Simulation summary

Ba$_{2}$Sn$_{3}$O$_{8}$ in C2/m, no. 12; r2SCAN; largest eigenvalue of κ$_{lat}$ (r2SCAN, phonon BTE, T = 300 K) 8.08 W/m·K
La$_{2}$NiGe$_{3}$ in Fmmm, no. 69; r2SCAN; volume-specific absorption cross-section σ$_{abs}$/V of a small sphere in H₂O (400–700 nm) 14 μm²/μm³; volume-specific absorption cross-section σ$_{abs}$/V of a small sphere in H₂O (700–1350 nm) 4.7 μm²/μm³
glassy As$_{38}$Se$_{36}$Te$_{26}$; r²SCAN+rVV10 (remark: a learned potential made the glass); mass density (ρ) 4.830 g/cm³; elastic modulus (E) 16.202 GPa; average CN 2.417; average nearest-neighbor bond length 2.524 Å; energy of formation from the elements 0.029 eV atom⁻¹
Na$_{3}$CoO$_{4}$ in Fmm2, no. 42; r²SCAN+U; cell volume per atom 13 Å³/atom
Ba3Y2O6 in I4/mmm, N on O's site, site 4e at 0 0 0.3; HSE06; (0/−) CTL above the VBM 1.84 eV; (0/−) CTL below the CBM 2.15 eV
InGeTe in R$\bar{3}$m, no. 166; r²SCAN+D3(BJ); cell volume per atom 31 Å³/atom
MnIn in Pm-3m; LDA (remark: not the ground state); density of states N(E) averaged over approximately E$_{F}$ ± 0.2 eV 1.107 states/eV per atom; mean Fermi velocity ⟨v$_{F}$⟩ 3.074 10⁵ m/s; spin polarization near the Fermi level -44.65 %; maximum site-projected spin moment 2.811 μB
Sc$_{3}$Mg$_{3}$Ag$_{2}$ in Pmmm, no. 47; r2SCAN; L* value 77; CIE a* 1; colour coordinate b* 4; chroma in the CIE L*a*b* colour space 4
KScMo$_{3}$O$_{8}$ in P6$_{3}$mc, no. 186; r²SCAN+U; calculated density 4.04 g/cm³; energy above the lowest-energy combination of other phases 258 meV/atom
AgSbTeSe in Cm; r²SCAN+rVV10; plasmonic quality factor −ε$_{1}$/ε$_{2}$ at 633 nm 0.46; solar absorptance of an opaque sample 44 %; width of the energy range where the principal components of Re ε differ in sign 0.74 eV; mean imaginary dielectric constant ε₂ due to interband transitions at wavelengths of 800 to 2500 nm 40
MgNiP$_{2}$O$_{7}$ in P$\bar{1}$, no. 2; r²SCAN+U; rms displacement of P along the a axis at 298 K 0.067 Å; root mean square displacement (RMSD) of P along the crystallographic b axis at 298 K 0.060 Å; u$_{rms}$,∥c(P, 298 K) 0.063 Å; rms displacement of O along the a axis at 298 K 0.087 Å; root mean square displacement (RMSD) of O along the crystallographic b axis at 298 K 0.085 Å; u$_{rms}$,∥c(O, 298 K) 0.088 Å
RbCdCl$_{3}$ (rubidium cadmium trichloride) in Pnma, no. 62, chlorine interstitial (Cl$_{\mathrm{i}}$); r²SCAN+rVV10 with HSE06 band edges; PL FWHM (300 K, electron capture, initial charge 0) 0.62 eV
BeP$_{2}$ (beryllium diphosphide) in P4$_{1}$2$_{1}$2, no. 92; r²SCAN + SOC; intrinsic charge-carrier density (n$_{i}$, 900 K) 1.5e+16 cm⁻³
C14H8Mn2N2O10 in P21/c; r²SCAN+rVV10; stiffness coefficient c$_{44}$ 9.1 GPa; stiffness coefficient c$_{55}$ 24.4 GPa; stiffness coefficient c$_{66}$ 14.2 GPa; stiffness coefficient c$_{15}$ 1.0 GPa; stiffness coefficient c$_{25}$ 1.4 GPa; stiffness coefficient c$_{35}$ 25.3 GPa
MnAu$_{3}$In in P2$_{1}$/m, no. 11; r2SCAN; 3d-projected electron count per Mn site in the occupied bands 5.5; occupied Mn 3d band centre relative to E$_{F}$ -3.56 eV; 5d-projected electron count per Au site in the occupied bands 9.7; occupied Au 5d band centre relative to E$_{F}$ -4.99 eV; 5s-projected electron count per In site in the occupied bands 1.3; occupied In 5s band centre relative to E$_{F}$ -6.48 eV
glassy Ge$_{19}$S$_{22}$Se$_{47}$Te$_{12}$; r²SCAN+rVV10 (remark: a learned potential made the glass); phonon heat capacity C$_{v}$(100 K) in the harmonic approximation 0.221 J/g·K; phonon heat capacity C$_{v}$(150 K) in the harmonic approximation 0.268 J/g·K; phonon heat capacity C$_{v}$(200 K) in the harmonic approximation 0.293 J/g·K; phonon heat capacity C$_{v}$(250 K) in the harmonic approximation 0.308 J/g·K; phonon heat capacity C$_{v}$(300 K) in the harmonic approximation 0.317 J/g·K; phonon heat capacity C$_{v}$(400 K) in the harmonic approximation 0.326 J/g·K